UO2Cl2·H2O (No. 11)
functional: HSE06
calculated E_gap: 4.2 eV

Al3NP2 (No. 186)
functional: PBEsol
remark: doubtful: the gap is so narrow that the bands may be crossed or inverted
calculated E_gap: 0.0 eV